Formula	Symmetry	Theory	Remark	Result
tetragonal Hf$_2$ZrSnO$_8$	I$\bar{4}$2m, No. 121	DFT (PBE)	-	conventional cell volume (Z = 2) 276.2 Å³; volume per atom 11.51 Å³
orthorhombic BaTiO$_3$ (barium metatitanate)	C222$_1$, No. 20	rigid-ion Morse (force field)	doubtful	unit cell volume (Z = 12) 798.7 Å³; volume per atom 13.31 Å³
cubic Ti$_6$InGaSe	F$\bar{4}$3m, No. 216	DFT (r2SCAN)	-	cell volume V (Z = 4) 659.4 Å³; volume per atom 18.32 Å³
orthorhombic Ta$_2$NbW$_3$	Cmmm, No. 65	MACE-MPA-0 (machine-learned potential)	-	conventional cell volume 204.0 Å³; number of atoms in the cell 12
tetragonal Zr$_5$CN$_4$	I4/mmm, No. 139	DFT (PBE)	-	unit cell volume 246.5 Å³; number of formula units Z 2
cubic FeCo$_3$Ga$_4$	Im$\bar{3}$m, No. 229	DFT (r2SCAN)	-	cell volume V 190.9 Å³; number of formula units Z 2
cubic Ni (nickel)	Fm$\bar{3}$m, No. 225	PET-OMat-S (machine-learned potential)	-	unit cell volume 43.06 Å³; number of atoms in the cell 4; volume per atom 10.77 Å³
Rb3Bi2Br9	P1	r2SCAN+rVV10	-	volume of the unit cell 504.7 Å³; number of formula units Z 1; volume per atom 36.05 Å³
orthorhombic HfAu$_4$Ga	Cmmm, No. 65	hybrid DFT (HSE06)	-	cell volume V 212.0 Å³; number of formula units Z 2
rhombohedral Bi$_2$RuFeO$_6$	R3, No. 146	DFT (PBEsol)	-	conventional cell volume (hexagonal axes) 363.3 Å³; number of atoms in the cell 30
orthorhombic In$_3$BAs$_4$	Imm2, No. 44	DFT (r2SCAN)	-	unit cell volume 409.4 Å³; number of atoms in the cell 16
cubic germanium(II) telluride	-	DFT (PBEsol)	-	unit cell volume (8 atoms) 204.7 Å³; volume per atom 25.59 Å³
orthorhombic GeZr$_2$O$_6$	Immm, No. 71	DFT (PBE)	-	volume of the conventional unit cell (18 atoms) 191.5 Å³
monoclinic Cr$_2$CoP$_3$	Pm, No. 6	DFT (PBE)	-	volume of the unit cell 288.7 Å³; number of atoms in the cell 24; volume per atom 12.03 Å³
zinc-blende AlAs	F-43m	GFN1-xTB (tight binding)	-	unit cell volume (8 atoms) 173.6 Å³; volume per atom 21.70 Å³
cubic AlB$_3$Sb$_4$	P$\bar{4}$3m, No. 215	CHGNet 0.3.0 (machine-learned potential)	-	conventional cell volume (Z = 1) 167.8 Å³
tetragonal KLiSe	P4/nmm, No. 129	r2SCAN+rVV10	-	unit cell volume (Z = 2) 143.5 Å³
cubic Li$_2$RhAl	F$\bar{4}$3m, No. 216	DFT (PBEsol)	-	volume of the conventional unit cell (Z = 4) 212.3 Å³
triclinic RbAlBr$_6$	P1, No. 1	hybrid DFT (HSE06)	-	unit-cell volume (8 atoms) 345.2 Å³
tetragonal CsPd$_2$P$_2$	I4/mmm, No. 139	r2SCAN+rVV10	-	unit cell volume 236.3 Å³; number of atoms in the cell 10; volume per atom 23.63 Å³
triclinic BaAg$_2$HfSeS$_3$	P1, No. 1	PET-OMat-S+D3(BJ) (machine-learned potential)	-	unit cell volume 201.1 Å³; number of atoms in the cell 8; volume per atom 25.14 Å³
rhombohedral NaYF$_4$ (sodium yttrium tetrafluoride)	R$\bar{3}$m, No. 166	PET-MAD-S 1.6 (machine-learned potential)	-	unit cell volume (hexagonal axes) 248.4 Å³; number of formula units Z 3
rhombohedral In$_4$AlAsSb$_4$	R3m, No. 160	PET-OMat-S (machine-learned potential)	-	conventional cell volume (hexagonal axes) 1014 Å³; number of atoms in the cell 30; volume per atom 33.80 Å³
orthorhombic Zr$_3$Cu$_9$Al$_2$	Immm, No. 71	DFT (r2SCAN)	-	unit cell volume (Z = 2) 406.3 Å³; volume per atom 14.51 Å³